r2SCAN run on UNi2Ge2 (I4/mmm), (102) surface finished: surface energy = 1.43 J/m2
r2SCAN with HSE06 band edges run on Sn2ZnO5 (Cmcm), missing zinc atom (remark: further charges may be stable) finished: zero-phonon line for electron capture in charge state -1 = 0.99 eV, Franck-Condon shift dFC for capture of an electron by a center of charge -1 = 0.96 eV, average phonon energy for electron capture in charge state -1 = 56 meV, Huang–Rhys factor S (lower bound, electron capture, q = -1) = 17.1, classical NMP barrier (e⁻ capture, initial charge state -1) = 0.00 eV